DFT results

When monoclinic AlGa5P3As3 (#8) is calculated with PET-MAD-S 1.6 (machine-learned potential), the unit-cell volume is 516.7 Å³ and the number of atoms in the cell is 24. We ran DFT-LDA on tetragonal La2TiRuO6 (#123) and found that its unit-cell volume (10 atoms) is 117.4 Å³ and its volume per atom is 11.74 Å³.